Computed values

## YRuPO (P4/nmm), +1% biaxial strain in the (001) plane
DFT-r2SCAN results
electronic density of states near the Fermi level (within about 0.2 eV): 0.289 states/eV per atom
energy relative to the unstrained structure: 2.854 meV/atom
average in-plane normal stress (+ tensile, − compressive): 2.759 GPa

## Ta2NbB6 (P6/mmm)
DFT-PBEsol results
electronic density of states near the Fermi level (within about 0.2 eV): 0.316 states/eV per atom
isotropic shear modulus μ (Hill approximation): 218.6 GPa
E_VRH: 532.2 GPa
elastic tensor component C11: 626.3 GPa
elastic tensor component C12: 134.3 GPa
elastic tensor component C13: 208.7 GPa